First-principles data

Calculations on glassy Si₂₅Zr₆.₁B₂.₇O₆₆.₂ with r2SCAN with HSE06's shift (remark: a learned potential made the glass) yield a theoretical band gap energy by the Tauc method of 6.062 eV and a n(633 nm) of 1.565.
With r2SCAN with HSE06's shift, we obtain for glassy germanium-silicon-tellurium (26 at.% Ge, 39 at.% Si and 35 at.% Te) (remark: a learned potential made the glass; this method failed a lab check: Tauc gap, between like materials) a theoretical band gap energy by the Tauc method of 0.763 eV.
With r2SCAN with HSE06's shift, we obtain for glassy Al₁₉.₈Si₁₉.₁O₄₇.₇N₁₃.₄ (remark: a learned potential made the glass) a theoretical band gap energy by the Tauc method of 5.593 eV and a n(633 nm) of 1.702.
Calculations on amorphous Si58Al42 oxynitride with 49% N with r2SCAN with HSE06's shift (remark: a learned potential made the glass) yield a theoretical band gap energy by the Tauc method of 4.858 eV and a n(633 nm) of 1.811.
With r2SCAN with HSE06's shift, we obtain for glassy germanium-tellurium-sulfur (15 at.% Ge, 17 at.% Te and 68 at.% S) (remark: a learned potential made the glass; this method failed a lab check: Tauc gap, between like materials) a theoretical band gap energy by the Tauc method of 1.503 eV.
With r2SCAN with HSE06's shift, we obtain for glassy germanium-tellurium-selenium (22 at.% Ge, 58 at.% Te and 20 at.% Se) (remark: a learned potential made the glass; this method failed a lab check: Tauc gap, between like materials) a theoretical band gap energy by the Tauc method of 0.838 eV.
Calculations on glassy Hf₂₀.₅Al₁₅.₄O₆₄.₁ with r2SCAN with HSE06's shift (remark: a learned potential made the glass) yield a theoretical band gap energy by the Tauc method of 5.743 eV and a n(633 nm) of 1.951.